Computed values

C32H34B2N4O4 (space group P-1)
functional: r2SCAN+rVV10
mean electron mass: 2.40 m_e

C$_{26}$H$_{10}$F$_2$N$_4$S$_2$ (space group #2)
functional: r2SCAN+rVV10
mean electron mass: 1.80 m_e

Zr-Pt-Ga-Bi compound Zr$_2$Pt$_2$GaBi (space group #122)
functional: DFT-PBEsol
mean electron mass: 0.82 m_e

Ga$_4$HgSb$_4$Te (space group #160)
functional: HSE06 with spin-orbit coupling where it matters, over all directions
mean electron mass: 0.03 m_e

RbVF3 (space group Pm-3m)
functional: r2SCAN+U
mean electron mass: 0.49 m_e

magnesium chromium fluoride (MgCrF$_5$) (space group #19)
functional: r2SCAN+U
mean electron mass: 9.80 m_e

lutetium yttrium bismuth oxide (Lu$_2$YBiO$_6$) (space group #146)
functional: DFT-r2SCAN
mean electron mass: 1.18 m_e

Ni5(PO4)4 (space group P-1)
functional: r2SCAN+U
mean electron mass: 24.00 m_e